Computed values

## B2 ZnTi (Pm-3m)
PBEsol, harmonic results
top of the phonon spectrum by PBEsol: 314 cm⁻¹
most imaginary phonon (negative, or 0 if there is none) by PBEsol: 0 cm⁻¹
lowest optical phonon at Γ (negative if imaginary) by PBEsol: 234 cm⁻¹
harmonic heat capacity at 298 K by PBEsol: 46.2 J/(mol K)
mean frequency of Zn's vibrations by PBEsol: 152 cm⁻¹
root-mean-square displacement of Zn along one axis at 298 K by PBEsol: 0.100 Å

## PtZrSi (F-43m)
PBEsol, quasi-harmonic to first order, at constant pressure results
heat capacity at constant pressure at 300 K by PBEsol: 69.3 J/(mol K)

## CuLi<sub>3</sub>O<sub>2</sub> (Ibam)
PBEsol, quasi-harmonic to first order, at constant pressure, with the electrons' part, if any results
heat capacity at constant pressure at 300 K by PBEsol: 119.4 J/(mol K)

## MgNaAs (P4/nmm)
PET-OMAD-S (machine-learned potential) results
mean linear thermal expansion coefficient at 300 K: 31.28 10⁻⁶/K
mean Grüneisen parameter at 300 K: 1.803
heat capacity at constant pressure at 300 K: 74.01 J/(mol K)
entropy at 298.15 K: 104.16 J/(mol K)